Q: What does Eliashberg theory (on r2SCAN's linear response, with PBEsol's spin-orbit correction) give for SnPd3Ba (Imma)?
A: The Sommerfeld coefficient γ (r2SCAN, SOC-corrected where applicable) is 6.59 mJ/(mol K²), the anisotropic Eliashberg T_c (r2SCAN, with any spin-orbit correction) is 0.0 K, the dimensionless e-ph coupling constant is 0.32, the superconducting T_c within the isotropic approximation to Eliashberg theory is 0.0 K, the λ × mean-squared phonon energy from r2SCAN (SOC correction included, if any) is 44 meV² and the r2SCAN logarithmically averaged phonon energy ħω_log, with the spin-orbit coupling correction if any is 9.3 meV.

Q: What does r2SCAN+rVV10 give for Hf3Sc2N6 (R-3m)?
A: The theoretical band-gap energy is 0.0 eV.

Task: estimate the r2SCAN + spin-orbit coupling result for n-type carriers in CaSr2O3 (P-3m1).
Answer: Seebeck coefficient at 900 K and a carrier concentration of 1e+18 cm⁻³ -663 μV/K, Seebeck coefficient at 900 K and a carrier concentration of 1e+19 cm⁻³ -465 μV/K, Seebeck coefficient at 900 K and a carrier concentration of 1e+20 cm⁻³ -271 μV/K and Seebeck coefficient at 900 K and a carrier concentration of 1e+21 cm⁻³ -104 μV/K

Task: estimate the revTPSS result for InScLu2N (P4/mmm).
Answer: volume per atom 18 Å³/atom

Task: estimate the r2SCAN+rVV10 result for AlAs(110) (F-43m) with a CuAlSe2(110) (I-42d) overlayer.
Answer: interface separation work (W_sep) 1.51 J/m2, minimum atom–atom separation across the interface 2.34 Å and interfacial dipole step Δ_dip 0.10 eV

Task: estimate the DFT (r2SCAN) result for Sn6Pt2Pd (P-3m1).
Answer: bulk elastic modulus 101 GPa

Q: What does r2SCAN + spin-orbit coupling give for NaHSeO4 (P21/c)?
A: The spin splitting of the valence band is 0.00 meV, the valence-band spin-splitting coefficient α is 0.00 eV Å, the spin-orbit-induced spin splitting in the conduction band is 0.00 meV and the coefficient α of the linear-in-k spin splitting in the conduction band is 0.00 eV Å.

Q: What does DFT (r2SCAN) give for Fe4Rh5 (I4/mmm)?
A: The magnetic moment is 1.7 μB/atom.

Q: What does DFT (r2SCAN) give for Be2BO3I (R-3c)?
A: The r2SCAN band gap without spin-orbit coupling is 4.42 eV.

Task: estimate the r2SCAN + spin-orbit coupling result for PtPd2Mn2 (Immm).
Answer: anisotropy constant K 0.70 MJ/m³ and magnetocrystalline energy 0.16 meV per magnetic atom

Q: What does DFT (r2SCAN) give for In4Zn2Ba3 (C2/m)?
A: The unscreened intraband plasma energy is 1.83 eV, the smallest eigenvalue of the unscreened plasma frequency tensor is 1.48 eV, the lowest-energy plasmon is 10.34 eV, the quasi-static Q_LSPR (−ε_1/ε_2) at 633 nm is 0.22, the solar absorptance of an opaque sample is 42 % and the T_vis of a 10 nm film is 27 %.

Task: estimate the r2SCAN+rVV10 result for Rb2PaF7(11-1) (C2/c) with a ZnGa2Se4(001) (I-4) overlayer.
Answer: interface separation energy 0.539 J/m2, closest atomic contact across the interface 1.92 Å and interface dipole (ID) 2.57 eV

Task: estimate the r2SCAN+rVV10 result for TlK3Cl4 (I4/mmm).
Answer: energy above the ground-state hull 9 meV atom⁻¹, cohesive energy E_c 3.31 eV/atom, theoretical density 3.12 g/cm³ and formation energy with SOC -1.989 eV/atom

Q: What does DFT-LDA give for ZnHg2Mg2S5 (R3m)?
A: The theoretical band-gap energy is 0.4 eV.

Q: What does SOGGA give for GaZn2LiS4 (I-42m) (at 15 GPa)?
A: The mean high-frequency relative permittivity is 5.765, the directionally averaged long-wavelength refractive index is 2.401 and the birefringence (n_e − n_o) is 0.017.

Q: What does r2SCAN+rVV10 give for CsGdMgS3 (Cmcm)?
A: The effective mass of electrons along the crystallographic c axis is 5.2 m0 and the effective mass of electrons along the crystallographic a axis is 8.9 m0.

Q: What does r2SCAN+rVV10 give for Cu5Si2Te7 (C2)?
A: The 3d-projected local density of states at the Fermi level per eV per copper atom is 0.26, the 3p-projected local density of states at the Fermi level per eV per silicon atom is 0.049, the 5s-projected local density of states at the Fermi level per eV per tellurium atom is 0.006 and the 5p-projected local density of states at the Fermi level per eV per tellurium atom is 0.40.

Task: estimate the r2SCAN+rVV10 with HSE06 band edges result for V_{Te} in GaAgTeS (I212121) (at the chemical potential limit most favorable to the defect) (remark: further charges may be stable).
Answer: defect formation energy at mid-gap 1.88 eV

Task: estimate the DFT (r2SCAN) result for γ-titanium aluminide (under uniaxial strain of -1% in the [001] direction) (remark: without LO-TO splitting).
Answer: highest Γ-point phonon frequency 320 cm^-1

Task: estimate the r2SCAN + spin-orbit coupling result for n-type carriers in InYSe2 (R-3m) (remark: The undoped crystal's own electrons and holes change the coefficient by 10 μV/K or more up to 10¹⁸ per cm³ at 900 K, and the second set's often at heavier doping and lower temperature too. Those values hang on the gap, and on giving electrons and holes the same relaxation time. r2SCAN usually makes a gap too narrow. HSE06 gives these bands a gap of 1.15 eV).
Answer: largest ratio of power factor to scattering time at 300 K 27 ×10¹⁰ W/(m K² s), largest ratio of power factor to scattering time at 600 K 66 ×10¹⁰ W/(m K² s) and largest ratio of power factor to scattering time at 900 K 110 ×10¹⁰ W/(m K² s)

Q: What does hybrid DFT (HSE06) give for FeScF6 (Fm-3m)?
A: The maximum magnitude of the atomic-sphere moment μ(Fe) is 4.16 μ_B.

Q: What does r2SCAN + spin-orbit coupling give for C16H14F3NO3 (P-1)?
A: The spin splitting of the valence band is 0.00 meV, the valence-band spin-splitting coefficient α is 0.00 eV Å, the spin-orbit-induced spin splitting in the conduction band is 0.00 meV and the coefficient α of the linear-in-k spin splitting in the conduction band is 0.00 eV Å.

Q: What does DFT (r2SCAN) give for glassy Ti0.55N0.25Si0.2 (remark: a learned potential made the glass)?
A: The constant-volume specific heat (harmonic approximation, 100 K) is 0.233 J/(g K), the constant-volume specific heat (harmonic approximation, 150 K) is 0.370 J/(g K), the constant-volume specific heat (harmonic approximation, 200 K) is 0.465 J/(g K), the constant-volume specific heat (harmonic approximation, 250 K) is 0.528 J/(g K), the constant-volume specific heat (harmonic approximation, 300 K) is 0.571 J/(g K) and the constant-volume specific heat (harmonic approximation, 400 K) is 0.621 J/(g K).

Q: What does r2SCAN+rVV10 shifted to the HSE06 gap give for ZnN4H8Te (P21)?
A: The refractive index at 589 nm for light polarized along b is 1.98, the refractive index at 589 nm normal to the ab plane is 2.02 and the refractive index n along [100] at λ = 589 nm is 2.12.